Simulation summary

[PBEsol] AlPb (space group P4/mmm, #123) (remark: doubtful: the cell and its end members may not have kept one structure): mixing enthalpy (reference states: Pb and Al, both in space group Fm-3m) = 265.9 meV per atom